Computed values

[PBEsol] V2Fe3Al (space group P4/mmm): volume = 11.3 Å³/atom
[r2SCAN] AlIr₂YLa (space group Imm2): interband part of Im ε(ω) at a photon energy of 3 eV = 17, interband part of Im ε(ω) at a photon energy of 5 eV = 7.8